Simulation summary

Task: estimate the r2SCAN with HSE06 band edges result for crystalline Ti/amorphous Al2O3, with 4.5 O/nm² at the interface (remark: a learned potential made the glass; doubtful).
Answer: EF − Ev at the interface 4.739 eV

Task: estimate the r2SCAN with hybrid band edges result for amorphous Mg0.5Y0.5O1.07N0.12 in contact with 4H-SiC (remark: a learned potential made the glass).
Answer: valence band discontinuity (barrier for holes from the semiconductor into the insulator) 1.37 eV